First-principles data

At the DFT-HSE06 level, a H interstitial defect (H_i) in Na3Ag3W2O6F6 [R-3] shows an E(+/0) - E_VBM of 2.71 eV, a donor ionization energy (+/0) of 1.31 eV, an acceptor ionization energy (0/-) of 2.76 eV and an E_CBM - E(0/-) of 1.26 eV. According to DFT-HSE06, an As antisite on the Te site (As_Te) in ZnInAsTe [R3m] has an acceptor ionization energy (0/-) of 0.04 eV and an E_CBM - E(0/-) of 0.98 eV. At the DFT-HSE06 level, a Bi vacancy (V_Bi) in Bi10O12(SeO4)3 [C2] (multiplicity 4, Wyckoff letter c, fractional position 0.24, 0.5, 0.82) shows an E(+/3-) - E_VBM of 1.66 eV and an E_CBM - E(+/3-) of 2.25 eV. At the DFT-r2SCAN level, a complex of a H interstitial defect and B at the Ge position (H_i–B_Ge) in zincblende Si0.5Ge0.5 (ordered mixed crystal) shows an E(0/2-) - E_VBM of 0.76 eV. At the r2SCAN with HSE06 band edges level, Zn on Te's site in Zn2Te3O8 [C2/c] (site 4e at 0 0.87 0.25) (remark: further charges may be stable) shows an E(-/2-) - E_VBM of 1.50 eV and an E_CBM - E(-/2-) of 3.25 eV. At the DFT-HSE06 level, F at the O position (F_O) in tungsten-oxygen glass (25 at.% W and 75 at.% O) (site-averaged) (remark: this method failed its lab check; a learned potential made the glass; the carrier often lies away from the defect) shows an acceptor ionization energy (0/-) of 3.37 eV, an E_CBM - E(0/-) of 0.39 eV, an E(+/-) - E_VBM of 3.41 eV and an E_CBM - E(+/-) of 0.35 eV. According to DFT-HSE06, a Hf antisite on the Y site (Hf_Y) in Y4Hf3O12 [P-1] (crystallographic site 2i, (x, y, z) = (0.11, 0.13, 0.4)) has an E(+/-) - E_VBM of 5.19 eV and an E_CBM - E(+/-) of 0.92 eV. At the PBE0 level, a complex of Sr at the Hf position and Mg at the Hf position (Sr_Hf–Mg_Hf) in ordered Hf0.5Zr0.5O2 [Pc] (ordered mixed crystal) (remark: the host may rearrange around Mg_Hf–Sr_Hf(+2); the host may rearrange around Mg_Hf–Sr_Hf(+1)) shows an E(2+/+) - E_VBM of 0.86 eV. At the DFT-HSE06 level, interstitial Na in amorphous Zr2Al2O7 (mean over sites) (remark: this method failed its lab check; a learned potential made the glass; the carrier often lies away from the defect) shows an E(+/0) - E_VBM of 4.49 eV and a donor ionization energy (+/0) of 0.79 eV. At the r2SCAN with HSE06 band edges level, Cl on O's site in Ga3AlO6 [P-1] (site 2i at 0.23 0.33 0.39) (remark: further charges may be stable) shows an E(+/0) - E_VBM of 4.59 eV and a donor ionization energy (+/0) of 0.04 eV. At the DFT-HSE06 level, F at the O position (F_O) in double perovskite La2ZnTiO6 (Wyckoff 4e, x = 0.34, y = 0.22, z = 0.04) (remark: further charges may be stable) shows an E(+/0) - E_VBM of 3.82 eV and a donor ionization energy (+/0) of 0.87 eV. According to DFT-HSE06, F on S's site in Cu6SnWS8 [F-43m] (site 16e at 0.38 0.38 0.38) has an E(+/-) - E_VBM of 1.21 eV and an E_CBM - E(+/-) of 0.39 eV.